Simulation summary

orthorhombic AlLaO$_3$ (Imma, #74) / r2SCAN meta-GGA / exothermicity of the reaction with ice: 0.12 eV per molecule / first-step mass uptake from ice: 16.8 %